Crystal, Symmetry, Functional, Result
monoclinic Ge(TeO3)2, #14, r2SCAN meta-GGA, net magnetisation per formula unit 0.00 μ_B
monoclinic GaTi2SiN5, #12, r2SCAN meta-GGA, total magnetic moment per formula unit 0.00 μB
hexagonal Y5Ga3, #193, r2SCAN meta-GGA, total spin moment 0.90 μB per formula unit
cubic UCo, #199, r2SCAN meta-GGA, total magnetic moment 0.00 μB per formula unit